First-principles data

With r2SCAN+rVV10, we obtain for a Sb(0001) coating on V-terminated V2AlC(0001) a work of separation W_sep of 2.02 J m⁻², a work of adhesion (capped at twice the metal surface energy) of 0.60 J m⁻², a Young contact angle θY of 0 degrees and an interfacial distance of 2.30 Å. With r²SCAN, we obtain for Ca2MnAl3 (space group C2) a ΔEf of -0.26 eV atom⁻¹. With r²SCAN, we obtain for sanguite (KCuCl3) (space group P21/c) an average phonon frequency of the K atoms of 104 cm^-1, an average phonon frequency of the Cu atoms of 151 cm^-1 and an average phonon frequency of the Cl atoms of 161 cm^-1. Calculations on Sr3P14 (space group P21/c) with r²SCAN yield an electronic dielectric constant of 7.12, a phonon contribution to the static permittivity of 6.15, a RI of 2.67, a double refraction of 0.154, a reflectivity below the band gap of 0.207 and an optical polarizability of 64.9 Å³ per formula unit. Calculations on Sc2Si2O7 (space group P43212) with HSE yield a computed band gap of 6.54 eV. With r2SCAN+rVV10, we obtain for Bi2Te (space group P-3m1) a mean Bader basin volume V_Bader of Bi of 33.2 Å³ and a mean Bader basin volume V_Bader of Te of 38.7 Å³. Calculations on L10 NbIr (+2% uniaxial strain along [001]) with HSE yield a computed band gap of 0.00 eV. Experimentally, unstrained NbIr (phase not stated) has a band gap of 0 eV (a metal, no gap). With r²SCAN, we obtain for BaAg2TiO4 (space group I222) an E_hull of 102 meV per atom, an E_coh per atom of 5.06 eV atom⁻¹ and a calculated density of 6.14 g/cm^3. With r2SCAN+U, we obtain for CoFeCrO4 (space group P4122) an electric field gradient Vzz at Cr of -0.78 ×10²¹ V/m², an EFG asymmetry parameter η at the Cr site of 0.35, an unsigned quadrupole coupling constant (QCC) of Cr of 2.83 MHz and a highest zero-field quadrupole resonance frequency of the Cr nuclei of 1.44 MHz. Calculations on LiSb3O4Cl2 (space group Amm2) with r²SCAN yield a ΔEf of -1.49 eV atom⁻¹. Calculations on K5PtAuO2 (space group P4/mmm) with r2SCAN+rVV10 yield a minimum Pt–O interatomic distance of 2.04 Å, a minimum K–O interatomic distance of 2.49 Å and a minimum K–Au interatomic distance of 3.70 Å. Calculations on the (110) surface of In3AlP4 (space group P-43m) (ending in InAlP2 over P, from the bulk band edges) with r²SCAN yield a surface electron affinity of 3.94 eV. With r²SCAN, we obtain for interstitial platinum in SiO2 glass (mean over sites) (remark: the same calculation in HSE06 failed its lab check; a learned potential made the glass) a (+/2+) charge transition level above the VBM of 0.42 eV, a (0/+) charge transition level above the VBM of 1.99 eV and a (-/0) charge transition level above the VBM of 4.98 eV. Calculations on Cu2In2SiS6 (space group Cc) with r²SCAN yield an energy spacing of the two uppermost valence bands of 0.01 eV. With r2SCAN + SOC, we obtain for Ca6Ge2O (space group Fm-3m) (remark: The undoped crystal's own electrons and holes change the coefficient by 10 μV/K or more up to 10¹⁹ per cm³ at 600 K and up to 10²⁰ at 900 K, and the second set's often at heavier doping and lower temperature too. Those values, of which some even have their sign reversed, hang on the gap, and on giving electrons and holes the same relaxation time. r2SCAN usually makes a gap too narrow. HSE06 gives these bands a gap of 0.79 eV) an undoped thermopower S at 300 K with relaxation time inversely proportional to the DOS of -872 μV K⁻¹, an undoped thermopower S at 600 K with relaxation time inversely proportional to the DOS of -413 μV K⁻¹ and an undoped thermopower S at 900 K with relaxation time inversely proportional to the DOS of -266 μV K⁻¹. With vdW-DF-C09, we obtain for a nanosheet of InSe (+1.6% uniaxial strain along a shortest lattice vector, other dimensions held) an electron band mass of 0.18 m0. With r2SCAN, with independent particles, we obtain for CaCu9Ga4 (space group I4/mcm) an extinction coefficient k of the film at 193 nm of 1.74 and a refractive index n of the film at 193 nm of 1.13. Calculations on Y2Rh5GaB2 (space group P4/mbm) with r²SCAN yield a DOS(EF) of 0.30 per eV per atom. Calculations on Sr2CuAu2 (space group Immm) with r²SCAN yield a Drude plasma energy ħΩ_p of 4.61 eV, a Fermi-surface rms average of vF of 6.75 ×10⁵ m/s, a resistivity–mean free path product (ρλ) of 16.6 ×10⁻¹⁶ Ω m², a minimum plasma frequency of 3.60 eV, a max. plasma freq. of 5.41 eV and a figure of merit ρλ along the optimal transport axis of 12.2 ×10⁻¹⁶ Ω m². Calculations on BaTl3 (space group Cmcm) with r²SCAN yield a DOS(EF) of 0.55 per eV per atom. With HSE, we obtain for HfZrCS (space group P-6m2) an electronic density of states near the Fermi level (within about 0.2 eV) of 0.158 states/eV per atom. With HSE, we obtain for Li substituting for Ga in Mo2Ga2C (space group P63/mmc) (1 in 16) an energy of substitution of 1.19 eV. With HSE, we obtain for a lanthanum atom occupying a calcium lattice site in monoclinic CaGa2O4 (site 4e at -0.0 0.21 0.13) a (0/+) charge transition level above the VBM of 4.83 eV and a (0/+) charge transition level below the CBM of 0.05 eV. With r2SCAN+rVV10, we obtain for ZrSnSe3 (space group C2/m) a shear modulus of 15.2 GPa, a Young's modulus of elasticity of 38.9 GPa, a lateral contraction ratio ν of 0.28, a calculated density of 5.12 g/cm^3, a hydrostatic bulk modulus of 27.9 GPa and an elastic anisotropy index Aᵁ of 1.6.